Computed values

r²SCAN predicts that YMgZn (Pnma) has an ε2^inter(0.5 eV) of 57, an ε2^inter(0.75 eV) of 34, an ε2^inter(1 eV) of 25, an ε2^inter(1.25 eV) of 20, an ε2^inter(1.5 eV) of 17 and an ε2^inter(2 eV) of 14.
r²SCAN predicts that Fe₃Pt₂ (P4/mmm, #123) has an ε2^inter(0.5 eV) of 31, an ε2^inter(0.75 eV) of 33, an ε2^inter(1 eV) of 21, an ε2^inter(1.25 eV) of 21, an ε2^inter(1.5 eV) of 23 and an ε2^inter(2 eV) of 27.
r²SCAN gives La3Y2TaN6 (C2/m) an ε2^inter(0.5 eV) of 20, an ε2^inter(0.75 eV) of 7.6, an ε2^inter(1 eV) of 4.4, an ε2^inter(1.25 eV) of 2.7, an ε2^inter(1.5 eV) of 2.0 and an ε2^inter(2 eV) of 1.5.
r²SCAN gives BaPdPtGe2 (I-4m2) an ε2^inter(0.5 eV) of 34, an ε2^inter(0.75 eV) of 16, an ε2^inter(1 eV) of 10, an ε2^inter(1.25 eV) of 12, an ε2^inter(1.5 eV) of 22 and an ε2^inter(2 eV) of 16.
r²SCAN predicts that SrNiCuIn (R3m, #160) has an ε2^inter(0.5 eV) of 25, an ε2^inter(0.75 eV) of 12, an ε2^inter(1 eV) of 13, an ε2^inter(1.25 eV) of 10, an ε2^inter(1.5 eV) of 8.4 and an ε2^inter(2 eV) of 8.6.
r²SCAN gives Ag3Au2Zn2 (Immm) an ε2^inter(3 eV) of 6.6 and an ε2^inter(5 eV) of 3.9.
r²SCAN predicts that LaPdO₃ (R3̄c, #167) has an ε2^inter(3 eV) of 3.3 and an ε2^inter(5 eV) of 3.4.
r²SCAN gives MgFe₃Rh₄ (Pmmm, #47) an ε2^inter(3 eV) of 20 and an ε2^inter(5 eV) of 5.7.
r²SCAN predicts that Au4InBi (Cmcm) has an ε2^inter(3 eV) of 10 and an ε2^inter(5 eV) of 5.2.
r²SCAN predicts that La₂RuIr₃As₄ (P4̄m2, #115) has an ε2^inter(0.5 eV) of 41, an ε2^inter(0.75 eV) of 24, an ε2^inter(1 eV) of 22, an ε2^inter(1.25 eV) of 21, an ε2^inter(1.5 eV) of 20 and an ε2^inter(2 eV) of 16.
r²SCAN predicts that Ho₅Ir₃ (P6₃/mcm, #193) has an ε2^inter(3 eV) of 16 and an ε2^inter(5 eV) of 6.5.
r²SCAN predicts that CaY₃Pt₈ (P3m1, #156) has an ε2^inter(0.5 eV) of 69, an ε2^inter(0.75 eV) of 63, an ε2^inter(1 eV) of 40, an ε2^inter(1.25 eV) of 35, an ε2^inter(1.5 eV) of 27 and an ε2^inter(2 eV) of 19.
r²SCAN predicts that D019 MoIr₃ has an ε2^inter(0.5 eV) of 60, an ε2^inter(0.75 eV) of 60, an ε2^inter(1 eV) of 49, an ε2^inter(1.25 eV) of 41, an ε2^inter(1.5 eV) of 36 and an ε2^inter(2 eV) of 39.
r²SCAN predicts that Ta₆NiAu (Pm3̄, #200) has an ε2^inter(0.5 eV) of 77, an ε2^inter(0.75 eV) of 66, an ε2^inter(1 eV) of 64, an ε2^inter(1.25 eV) of 49, an ε2^inter(1.5 eV) of 38 and an ε2^inter(2 eV) of 35.
r²SCAN gives CaAg₈In₄ (I4/mmm, #139) an ε2^inter(0.5 eV) of 113, an ε2^inter(0.75 eV) of 48, an ε2^inter(1 eV) of 43, an ε2^inter(1.25 eV) of 32, an ε2^inter(1.5 eV) of 25 and an ε2^inter(2 eV) of 13.
r²SCAN+rVV10 predicts that SrSbF (P2₁/m, #11) has an ε2^inter(0.5 eV) of 23, an ε2^inter(0.75 eV) of 39, an ε2^inter(1 eV) of 47, an ε2^inter(1.25 eV) of 25, an ε2^inter(1.5 eV) of 13 and an ε2^inter(2 eV) of 3.9.